First-principles data

1. ordered Mg0.5Cd0.5S (space group P3m1), (11-20) surface plane, 6.2 Å slab: PBE+D3(BJ) calculated Eg^dir 2.558 eV
2. BeZnSeTe (space group P3m1), (0001) in-plane biaxial strain of -1.5%, no out-of-plane cell relaxation: HSE06+D3(BJ) calculated Eg^dir 2.506 eV
3. Hf2ZrGeO8 (space group C222): HSE03 calculated Eg^dir 5.438 eV
4. 2H-SnS2 (space group P-3m1), -1.5% uniaxial strain along [1-100]: HSE06@PBE calculated Eg^dir 2.723 eV [measured: unstrained SnS2 (CdI2 type, P-3m1): smallest direct gap 2.88 eV (single crystal, forbidden direct transitions, optical absorption)]
5. wurtzite AlN (space group P63mc), +2.4% biaxial strain in the (0001) plane, other dimensions held: WC calculated Eg^dir 3.649 eV [measured: unstrained AlN (wurtzite, P63mc): band gap 6.0 eV (300 K)]
6. wurtzite ZnS (space group P63mc), +1% biaxial strain in the (0001) plane: GLLB-SC calculated Eg^dir 3.817 eV [measured: unstrained ZnS (2H, P63mc): band gap 3.91 eV (2 K, gap at Gamma)]
7. Cs6ZnSnS6 (space group Cm), biaxial ε∥ = -1.2%, (100) plane: DFT-PBEsol calculated Eg^dir 1.947 eV
8. CaMg2As2 (space group P-3m1), at a pressure of 2 GPa: GW (G₀W₀@PBE) calculated Eg^dir 2.641 eV